Simulation summary

formula & space group & theory & remark & result \\
\hline
Ba2PO4I & P2_1/c & DFT-r2SCAN & - & conventional cell volume (32 atoms) 725.4 Å³; volume per atom 22.67 Å³ \\
Pt2MgCa & Pmmm & DFT-r2SCAN & - & cell volume 72.12 Å³; number of formula units Z 1; volume per atom 18.03 Å³ \\
Pt3Co2O8 & P4_332 & r2SCAN+U & - & unit cell volume 613.6 Å³; number of formula units Z 4 \\
LiCrMo2O8 & P-1 & r2SCAN+U & - & unit cell volume 312.0 Å³; number of formula units Z 2 \\
Al2In2Sb3As & R3m & PBEsol+SOC & - & unit cell volume (hexagonal axes) 724.0 Å³; number of formula units Z 3 \\
Mn2BaGe2 & I4/mmm & DFT (LDA) & - & unit cell volume 195.0 Å³; number of formula units Z 2 \\
In3Nb2Sc & Cmmm & DFT-PBEsol & - & unit-cell volume (12 atoms) 235.2 Å³ \\
RhTi6Te2 & P-62m & DFT-r2SCAN & - & unit cell volume (9 atoms) 160.5 Å³ \\
Al2NbCs3C3 & P-62m & DFT-PBE & - & unit-cell volume (Z = 1) 206.4 Å³ \\
MoZr2CN & C2 & r2SCAN+SOC & - & unit cell volume 272.1 Å³; number of atoms in the cell 20 \\
Ti2PBr & P-6m2 & SevenNet-l3i5 (machine-learned potential) & doubtful: it relaxed to a cell whose proportions differ from the given one's by over 8% & cell volume (4 atoms) 65.71 Å³ \\
MoVSi2C4 & P3m1 & PET-OMat-S (machine-learned potential) & - & unit cell volume (Z = 1) 90.37 Å³ \\